Simulation summary

| Formula | Space group | Theory | Remark | Result |
|---|---|---|---|---|
| PtPd₃ | P-6m2 | WC | - | cell volume V 59.28 Å³; number of atoms in the cell 4 |
| Cu₃Tl₂SeS | R3m | DFT (PBEsol) | - | cell volume V (hexagonal axes, 21 atoms) 413.0 Å³ |
| Ba3Hf2O7 | I4/mmm | r2SCAN meta-GGA | - | cell volume V (Z = 2) 379.9 Å³ |
| ScZr₂Ga₂ | P4/mbm | r2SCAN meta-GGA | - | cell volume V (10 atoms) 200.3 Å³; volume per atom 20.03 Å³ |
| Na₉CeSi₄S₁₂ | C2 | r2SCAN meta-GGA | - | cell volume V (52 atoms) 1136 Å³ |
| Fe2Pt3Ni3 | P-4m2 | PET-OMat-S (machine-learned potential) | - | cell volume V (8 atoms) 104.0 Å³; volume per atom 13.00 Å³ |
| TlNdS₂ | R-3m | r2SCAN+rVV10 | - | cell volume V (hexagonal axes, Z = 3) 331.7 Å³ |
| AgNbO3 | R3c | HSE06 hybrid DFT | - | cell volume V (hexagonal axes) 368.7 Å³; number of atoms in the cell 30; volume per atom 12.29 Å³ |
| MgRhPt₂ | P4/mmm | r2SCAN meta-GGA | - | cell volume V 59.36 Å³; number of formula units Z 1 |
| PtAl4Pb | P4/mmm | BEEF-vdW | - | cell volume V 127.6 Å³; number of formula units Z 1 |
| Th₂SnTe | Fm-3m | r2SCAN meta-GGA | - | cell volume V (16 atoms) 469.0 Å³ |
| Li₂GaRhO₄ | P2/m | HSE06 hybrid DFT | - | cell volume V 72.48 Å³; number of atoms in the cell 8 |
| K₂PbNpS₄ | P2/m | r2SCAN+rVV10 | - | cell volume V (Z = 1) 217.4 Å³ |
| MgAg2MoSe4 | I-4 | r2SCAN+D3(BJ) | not the ground state | cell volume V (16 atoms) 412.4 Å³ |
| Ti₃Ru | P4/mmm | rVV10 | - | cell volume V (4 atoms) 64.08 Å³; volume per atom 16.02 Å³ |
| C₉H₁₁ClCuN₆ | Pmn2₁ | r2SCAN+rVV10 | - | cell volume V (56 atoms) 576.8 Å³ |